Computed values

Compound & Space group & Case & Functional & Remark & Work function [eV] \\
\hline
cubic Cu₄InTb & No. 216 & (110) facet, terminated by TbCu₂In over 2 Cu & r2SCAN & - & 3.8 \\
orthorhombic IrSm₃ & No. 62 & (001) facet, terminated by Ir over Sm & r2SCAN & - & 3.2 \\
monoclinic AsHgSbSn₃ & No. 11 & (010) facet, 8.2 Å thin film & HSE06 & - & 4.2 \\
triclinic C₃Cu₂S₃ & No. 2 & (100) facet, terminated by S over Cu & r2SCAN & - & 5.5 \\
orthorhombic TiV₅ & No. 65 & (100) facet, 8.6 Å thin film & TM & - & 4.9 \\
TaNb5Sb2 & P-4m2 & (100) surface, ending in half a plane of Nb over Nb2Sb & r2SCAN & - & 3.8 \\
monoclinic Nb₃S₃Ta₆Te₂ & No. 11 & (001) facet & r2SCAN+rVV10 & - & 3.7 \\
orthorhombic Ge₄Ti₅ & No. 62 & (001) facet, terminated by 2 Ti over 2 Ti and Ge & r2SCAN & - & 3.4 \\
orthorhombic LaRh₅Si₂ & No. 71 & (011) facet, terminated by La over Rh & r2SCAN & - & 2.9 \\
hexagonal Ca₃Ge₂In₃Ir & No. 189 & (10-10) facet, 12.6 Å thin film & PBEsol & - & 3.2 \\
tetragonal CoLaSb₂ & No. 129 & (101) facet, 8.0 Å thin film & PBEsol & - & 4.1 \\
orthorhombic Ag₆Au₅Ga & No. 71 & (001) facet, 6.0 Å thin film & HISS & doubtful & 4.5 \\
B2 TiCo & Pm-3m & (110) surface, ending in TiCo over TiCo & r2SCAN & - & 4.2 \\
orthorhombic In₄PrRh & No. 51 & (212) facet & r2SCAN+rVV10 & - & 4.1 \\
rhombohedral Ir₃Se₈ & No. 148 & (02-21) facet, terminated by 3 Se over Se & r2SCAN & - & 5.7 \\
tetragonal GaSn₂Ta₅ & No. 140 & (101) facet & r2SCAN & - & 4.4 \\